Calculations on LiBa3Sc2InAs2O5 (space group I-4m2, No. 119) (light: sun, lifetime: 1, gap: HSE06, bands: semilocal) with a photovoltaic cell's simulation (drift-diffusion, with HSE06's gap and AMSET on r²SCAN's bands) yield a cell efficiency in sunlight of 15.7 %, an open-circuit voltage in sunlight of 1.09 V, a short-circuit current per watt in sunlight of 176 mA/W and a fill factor in sunlight of 81 %. With a photovoltaic cell's simulation (drift-diffusion, with HSE06's gap and AMSET on r²SCAN's bands), we obtain for SbSiTe3 (space group R-3, No. 148) a cell efficiency in sunlight of 4.11 %, a fill factor in sunlight of 51 %, a short-circuit current per watt in sunlight of 430 mA/W and an open-circuit voltage in sunlight of 0.19 V.